Computed values

[r2SCAN+rVV10] Fd-3m ZnCr2O4(111) on P63/mmc MoSe2(0001): work of separation = 0.281 J/m², shortest distance across = 2.74 Å, interface dipole = 0.272 eV
[r2SCAN+rVV10] P42/mnm IrO2(101) on P63mc MgTe(10-10) (remark: this method failed a lab check: work of separation): work of separation = 1.49 J/m²
[r2SCAN+rVV10] film of tetragonal LaCuOSe(100) on tetragonal CuBSe2(110): work of separation = 0.405 J/m², shortest distance across = 2.46 Å, interface dipole = -0.396 eV
[r2SCAN+rVV10] film of tetragonal AgAlSe2(103) on tetragonal CuInSe2(103), coincidence cell 2: work of separation = 1.45 J/m², shortest distance across = 2.40 Å, interface dipole = 0.57 eV
[r2SCAN+rVV10] Fm-3m ScN(100) on P21/m HfSe3(001): work of separation = 0.60 J/m², shortest distance across = 3.05 Å, interface dipole = -1.48 eV
[r2SCAN+rVV10] Fm-3m Ag(111) on I4/m CsAgO(101) (remark: this method failed a lab check: work of separation): work of separation = 0.690 J/m²
[r2SCAN+rVV10] film of tetragonal Pt2Si(112) on tetragonal Zr9S2(110): work of separation = 4.18 J/m², shortest distance across = 2.52 Å, contact potential = 1.87 eV
[r2SCAN+rVV10] film of tetragonal LaSF(001) on cubic AlP(100), coincidence cell 2: work of separation = 1.13 J/m², shortest distance across = 2.51 Å, interface dipole = -0.822 eV
[r2SCAN+rVV10] Pb(111)/GaN(11−20) interface (remark: this method failed its lab check): work of separation = 0.81 J/m², work of adhesion (at most twice the metal's surface energy) = 0.81 J/m², contact angle = 42 degrees
[r2SCAN+rVV10] I-42d CuAlSe2(110) on I-42d ZnGeP2(110): work of separation = 1.60 J/m², shortest distance across = 2.20 Å, interface dipole = -0.10 eV
[r2SCAN+rVV10] film of orthorhombic NiSi(001) on cubic PbS(110) (remark: this method failed a lab check: work of separation): work of separation = 1.42 J/m²
[r2SCAN+rVV10] film of cubic Pt(111) on hexagonal Er(0001): work of separation = 5.48 J/m², shortest distance across = 2.62 Å, contact potential = 2.35 eV